r2SCAN predicts that Hf4PdGa in I422 has a N(E_F) with SOC of 0.85 per eV per atom.